DFT results

## La₅Ir₂Cu (space group No. 140)
r2SCAN meta-GGA results
saturation magnetisation μ_0M_s: 0.054 T
P(EF): 12 %

## TaWSe₄ (space group No. 187)
r²SCAN+rVV10 results
saturation magnetisation μ_0M_s: 0.064 T
P(EF): -29 %

## Ce₄S₃Cl (space group No. 65)
r2SCAN meta-GGA results
saturation magnetisation μ_0M_s: 0.28 T
P(EF): 27 %

## LiHgCdF₆ (space group No. 149)
r2SCAN meta-GGA results
saturation magnetisation μ_0M_s: 0.097 T
P(EF): -100 %

## Fe₄RhAu (space group No. 216)
r2SCAN meta-GGA results
saturation magnetisation μ_0M_s: 1.78 T
P(EF): -53 %

## FeCoPt₂ (space group No. 139)
r2SCAN meta-GGA results
saturation magnetisation μ_0M_s: 1.28 T
P(EF): -34 %

## FeRh₃Pt₁₂ (space group No. 123)
r2SCAN meta-GGA results
saturation magnetisation μ_0M_s: 0.50 T
P(EF): -10 %

## Y3PN5 (space group I4/mcm)
r2SCAN meta-GGA results
saturation magnetisation μ_0M_s: 0.081 T
P(EF): -64 %